Q: What does DFT-PBEsol give for rhombohedral Ca3La3Cd2 (space group No. 166)?
A: The volume of the unit cell (hexagonal axes) is 750.3 Å³ and the number of formula units Z is 3.

Task: estimate the DFT-PBEsol result for hexagonal SrNi2Al9 (space group No. 191).
Answer: unit cell volume 208.9 Å³ and number of formula units Z 1

Q: What does DFT (LDA) give for α-cristobalite silicon(IV) oxide (space group No. 96)?
A: The cell volume V (12 atoms) is 169.2 Å³.

Task: estimate the DFT-PBE result for tetragonal CuCdS2 (space group No. 115).
Answer: cell volume V 86.45 Å³, number of formula units Z 1 and volume per atom 21.61 Å³